Within HSE06 with spin-orbit coupling, MgGeAs2 (space group I-42d) is found to have a minimum direct gap minus fundamental gap from HSE06 with spin-orbit coupling of 0.00 eV and a SOC-induced band gap narrowing (HSE06) of 0.06 eV.
Within HSE06 with spin-orbit coupling, Ra$_2$Sb$_2$Te$_3$ (space group R-3m, no. 166) is found to have a minimum direct gap minus fundamental gap from HSE06 with spin-orbit coupling of 0.00 eV, a SOC-induced band gap narrowing (HSE06) of -0.53 eV and a band gap calculated using HSE06 without spin–orbit coupling of 0.00 eV.
HgInGaTe$_4$ (space group P2$_1$2$_1$2$_1$, no. 19) was studied in HSE06 with spin-orbit coupling, where its minimum direct gap minus fundamental gap from HSE06 with spin-orbit coupling equals 0.00 eV and its SOC-induced band gap narrowing (HSE06) equals 0.29 eV.